DFT results

tetragonal scheelite BiVO4 (space group I41/a), holes by HSE06 with spin–orbit coupling => Seebeck coefficient (1e+18 cm⁻³ doping, 600 K) 758 μV/K, Seebeck coefficient (1e+19 cm⁻³ doping, 600 K) 560 μV/K, Seebeck coefficient (1e+20 cm⁻³ doping, 600 K) 362 μV/K, Seebeck coefficient (1e+21 cm⁻³ doping, 600 K) 169 μV/K
orthorhombic BiV3O9 (space group C222_1), hole carriers by r2SCAN with spin–orbit coupling => Seebeck coefficient (1e+18 cm⁻³ doping, 600 K) 770 μV/K, Seebeck coefficient (1e+19 cm⁻³ doping, 600 K) 572 μV/K, Seebeck coefficient (1e+20 cm⁻³ doping, 600 K) 373 μV/K, Seebeck coefficient (1e+21 cm⁻³ doping, 600 K) 173 μV/K